Computed values

VRh6Ga5 [Cmmm]; r2SCAN; hull distance: 3 meV atom⁻¹; atomisation energy per atom: 4.98 eV/atom; DOS at EF: 0.32 per eV per atom; unrenormalized Sommerfeld coefficient γ0: 9.1 mJ/(mol K²); calculated density: 10.33 g/cm^3
Nb3Mn8Rh [P3m1]; r2SCAN; atomisation energy per atom: 4.28 eV/atom; DOS at EF: 0.74 per eV per atom; unrenormalized Sommerfeld coefficient γ0: 20.9 mJ/(mol K²); calculated density: 7.90 g/cm^3
Ru₂CaS₂O₄ [C2]; PBEsol+DMFT; Sommerfeld coefficient: 16.434 mJ/(mol K²)
Al₃Fe₂Ca [P4/mmm], strained +1.12% in shear between [110] and [001]; PBEsol+DMFT; Sommerfeld coefficient: 64.56 mJ/(mol K²)
ZnRhNi₂Sc₄ [R3̄m]; r2SCAN; hull distance: 17 meV atom⁻¹; atomisation energy per atom: 4.63 eV/atom; DOS at EF: 0.59 per eV per atom; unrenormalized Sommerfeld coefficient γ0: 11.20 mJ/(mol K²); calculated density: 5.83 g/cm^3
Mo₂V₄N₃ [C2]; PBEsol+DMFT; Sommerfeld coefficient: 22.500 mJ/(mol K²)
PdPt15Cu4 [P4/mmm]; r2SCAN; hull distance: 0.0 meV atom⁻¹; atomisation energy per atom: 5.36 eV/atom; DOS at EF: 0.85 per eV per atom; unrenormalized Sommerfeld coefficient γ0: 40.0 mJ/(mol K²); calculated density: 18.73 g/cm^3; ΔHf (incl. SOC): -0.106 eV/atom
Sr4ZnGa3 [Imm2]; r2SCAN; hull distance: 42 meV atom⁻¹; atomisation energy per atom: 2.54 eV/atom; DOS at EF: 0.90 per eV per atom; unrenormalized Sommerfeld coefficient γ0: 16.88 mJ/(mol K²); calculated density: 4.17 g/cm^3
Ga₂Cu₄Y₂Ca [C2/m]; r2SCAN; hull distance: 51 meV atom⁻¹; atomisation energy per atom: 3.88 eV/atom; DOS at EF: 0.52 per eV per atom; unrenormalized Sommerfeld coefficient γ0: 11.07 mJ/(mol K²); calculated density: 5.91 g/cm^3
SnGa₃Ag₃ [P6₃/mmc]; r2SCAN; hull distance: 120 meV atom⁻¹; atomisation energy per atom: 2.80 eV/atom; DOS at EF: 0.42 per eV per atom; unrenormalized Sommerfeld coefficient γ0: 6.93 mJ/(mol K²); calculated density: 7.85 g/cm^3; ΔHf (incl. SOC): 0.113 eV/atom
ordered AlAs₀.₂₅Sb₀.₇₅ [P3m1]; PET-OMAD-S (machine-learned potential); lowest zone-centre optic mode frequency (negative when imaginary): 42.33 cm⁻¹; average linear thermal expansion coefficient at 300 K: 2.830 10⁻⁶/K; linear thermal expansion coefficient perpendicular to the c axis at 300 K: 6.873 10⁻⁶/K; c-axis coefficient of thermal expansion (CTE) at 300 K: -5.255 10⁻⁶/K; Grüneisen coefficient at a temperature of 300 K: 0.337; Cp(300 K): 45.38 J/(mol K)
NbRu2Zn [Fm-3m]; r2SCAN; hull distance: 0.0 meV atom⁻¹; atomisation energy per atom: 5.45 eV/atom; DOS at EF: 0.82 per eV per atom; unrenormalized Sommerfeld coefficient γ0: 7.76 mJ/(mol K²); calculated density: 10.32 g/cm^3